DFT results

At the r²SCAN+rVV10 level, Bi2 Hg1 O4 in C2/m, #12 (remark: doubtful: it relaxed to a cell whose proportions differ from the given one's by over 8%) shows a unit-cell volume of 248.1 Å³, a number of formula units Z of 2 and a volume per atom of 17.72 Å³.
According to MACE-MPA-0 (machine-learned potential), HfAuB4 in P6/mmm has a volume of the unit cell of 61.27 Å³ and a number of atoms in the cell of 6.